Ta4Mn5Al in P4/mmm was studied in r2SCAN meta-GGA, where its DOS at the Fermi level equals 0.28 per eV per atom.
Within r2SCAN meta-GGA, hexagonal Al₂CoZr₃Hf₃ in P6̄2m, no. 189 is found to have a DOS at the Fermi level of 1.14 per eV per atom.
Within r2SCAN meta-GGA, zinc-blende InN is found to have a DOS at the Fermi level of 0.002 per eV per atom.
Within r2SCAN meta-GGA, orthorhombic In₅Ni₃Zr₂ in Cmc2₁, no. 36 is found to have a DOS at the Fermi level of 0.42 per eV per atom.
orthorhombic Zn₅Pt₆Ni in Immm, no. 71 was studied in r2SCAN meta-GGA, where its DOS at the Fermi level equals 0.33 per eV per atom.
orthorhombic Ni₃Tb₂Si₅ in Ibam, no. 72 was studied in r2SCAN meta-GGA, where its DOS at the Fermi level equals 0.24 per eV per atom.
K2YPaS4 in P2/m was studied in r2SCAN+rVV10, where its DOS at the Fermi level equals 0.27 per eV per atom.
Within r2SCAN meta-GGA, monoclinic W₂V₂Nb₃ in C2/m, no. 12 is found to have a DOS at the Fermi level of 1.10 per eV per atom.
Hf3Ge in P42/n was studied in r2SCAN meta-GGA, where its DOS at the Fermi level equals 0.76 per eV per atom.
tetragonal Ga₂IrRhLa in I4̄m2, no. 119 was studied in r2SCAN meta-GGA, where its DOS at the Fermi level equals 0.42 per eV per atom.
Within r2SCAN meta-GGA, hexagonal Pd₃Nb in P6₃/mmc, no. 194 is found to have a DOS at the Fermi level of 0.56 per eV per atom.
orthorhombic Fe₂DySiC in Cmcm, no. 63 was studied in r2SCAN meta-GGA, where its DOS at the Fermi level equals 0.35 per eV per atom.
orthorhombic Ni₅Mn₃ in Cmmm, no. 65 was studied in r2SCAN meta-GGA, where its DOS at the Fermi level equals 0.62 per eV per atom.
orthorhombic AgNiY₂ in Amm2, no. 38 was studied in r2SCAN meta-GGA, where its DOS at the Fermi level equals 0.59 per eV per atom.
hexagonal Pt₈LaBaB₂ in P6/mmm, no. 191 was studied in r2SCAN meta-GGA, where its DOS at the Fermi level equals 0.24 per eV per atom.
orthorhombic CuGe₃P₄ in Pmn2₁, no. 31 was studied in r2SCAN meta-GGA, where its DOS at the Fermi level equals 0.13 per eV per atom.
tetragonal RhNb₄Ta₃ in P4/mmm, no. 123 was studied in r2SCAN meta-GGA, where its DOS at the Fermi level equals 0.97 per eV per atom.
Within r2SCAN meta-GGA, ScAu2Zn in P4/mmm is found to have a DOS at the Fermi level of 0.40 per eV per atom.
orthorhombic Al₅MgSc₆ in Cmmm, no. 65 was studied in r2SCAN meta-GGA, where its DOS at the Fermi level equals 0.43 per eV per atom.
double perovskite ReLuBa₂O₆ was studied in r2SCAN meta-GGA, where its DOS at the Fermi level equals 0.43 per eV per atom.
Y6Rh5Zn in Immm was studied in r2SCAN meta-GGA, where its DOS at the Fermi level equals 0.50 per eV per atom.
Sr2AgZn3Si4 in P-4m2 was studied in r2SCAN meta-GGA, where its DOS at the Fermi level equals 0.32 per eV per atom.
orthorhombic AlGa₂Ba in Pnma, no. 62 was studied in r2SCAN meta-GGA, where its DOS at the Fermi level equals 0.38 per eV per atom.
Within r2SCAN meta-GGA, NaCl-type NpP is found to have a DOS at the Fermi level of 0.35 per eV per atom.